[PBEsol+D3(BJ)] 1T-SnSe2 (P-3m1): conventional cell volume = 73.34 Å³, number of atoms in the cell = 3
[LDA] ordered ZnS0.25Se0.5Te0.25 (Pmm2): conventional cell volume (8 atoms) = 174.7 Å³
[CHGNet 0.3.0 (machine-learned potential)] CsCl-type LaZn: conventional cell volume (2 atoms) = 53.04 Å³
[BLYP] In2Al2PAs3 (P3m1): conventional cell volume = 218.4 Å³, number of atoms in the cell = 8, volume per atom = 27.30 Å³
[PBE] Co2S3 (cobalt sulfide) (Pbcn): conventional cell volume (20 atoms) = 271.8 Å³
[r²SCAN+rVV10] GaSiO3 (C2/c): conventional cell volume = 442.4 Å³, number of formula units Z = 8, volume per atom = 11.06 Å³
[PBE] beta-brass (CuZn) (Pm-3m): conventional cell volume = 25.85 Å³, number of formula units Z = 1
[PBEsol] TiNbSi2 (titanium niobium silicide) (Immm): conventional cell volume = 118.9 Å³, number of atoms in the cell = 8
[r²SCAN] MgHgP2O7 (C2): conventional cell volume (22 atoms) = 256.5 Å³
[PBE] ordered In0.25Ga0.25Al0.5Sb (I-42m): conventional cell volume = 501.7 Å³, number of atoms in the cell = 16
[rVV10] WSeCl4 (P-1): conventional cell volume = 315.4 Å³, number of formula units Z = 2
[MACE-MPA-0 (machine-learned potential)] Ba2Bi2O7 (barium bismuth oxide) (C2/m): conventional cell volume (22 atoms) = 502.8 Å³
[PET-OMat-S (machine-learned potential)] InAuSn (F-43m): conventional cell volume = 306.6 Å³, number of formula units Z = 4
[PBE] Fe2GaN3 (iron gallium nitride) (Imm2): conventional cell volume (12 atoms) = 124.1 Å³, volume per atom = 10.34 Å³
[HSE06] SrBe(PO4)(OH) (P2_1/c): conventional cell volume = 412.6 Å³, number of formula units Z = 4
[r²SCAN] intermetallic Nb6Mo3PtIn2 (P4_2/mmc): conventional cell volume = 419.0 Å³, number of formula units Z = 2